{"formula": "K2MgPbI6", "sg": "Fm-3m, No. 225", "xc": "DD-r2SCANH", "calculated Eg (direct) [eV]": 3.994}